tetragonal Al2CS (I-42d) | DFT-LDA | volume of the conventional unit cell (Z = 4) 239.6 Å³
tetragonal InO (indium(II) oxide) (I4/mmm) | SG4 | volume of the unit cell 145.7 Å³ | number of atoms in the cell 8
SiB6 (Pm-3m) | r2SCAN meta-GGA | volume of the unit cell (Z = 1) 70.43 Å³ | volume per atom 10.06 Å³
MnZrV2O6 (P1) | r2SCAN+U | cell volume V 110.8 Å³ | number of atoms in the cell 10
Ba2AlTaO6 (Fm-3m) | rSCAN | unit cell volume 505.4 Å³ | number of atoms in the cell 40 | volume per atom 12.64 Å³
monoclinic Ti2WRu4Co (C2/m) | r2SCAN meta-GGA | cell volume (Z = 2) 224.7 Å³
monoclinic C14H13ClHgN4O3 (Cc) | r2SCAN+rVV10 | conventional cell volume 1488 Å³ | number of formula units Z 4
orthorhombic Y2Ni9Ga (Cmmm) | r2SCAN meta-GGA | volume of the unit cell (24 atoms) 324.0 Å³
trigonal YAlO3 (yttrium monoaluminate) (P3m1) | r2SCAN+rVV10 | cell volume V (5 atoms) 59.84 Å³ | volume per atom 11.97 Å³
rhombohedral CuAmO2 (R-3m) | r2SCAN+U | unit-cell volume (hexagonal axes, 12 atoms) 202.1 Å³
Mg3S2Se (P-6m2) | SCAN | unit cell volume 111.9 Å³ | number of formula units Z 1
monoclinic BaN2 (barium diazenide) (C2/c) | r2SCAN meta-GGA | unit cell volume (12 atoms) 221.5 Å³ | volume per atom 18.46 Å³
trigonal AgGaO2 (silver gallate) (P3m1) | DFT-LDA | volume of the unit cell (Z = 1) 50.71 Å³
monoclinic Al4PAs2Sb (Pm) | DFT (PBE) | cell volume 194.7 Å³ | number of formula units Z 1
MgGaSiN3 (Cc) | SevenNet-l3i5 (machine-learned potential) | cell volume V 267.4 Å³ | number of atoms in the cell 24
Mn2Co3Ni9P7 (P-6) | r2SCAN meta-GGA | unit cell volume (Z = 1) 238.1 Å³